## sodium yttrium chromium sulfide Na3YCr2S6 in No. 12
r2SCAN meta-GGA results
unit cell volume: 466.6 Å³
number of atoms in the cell: 24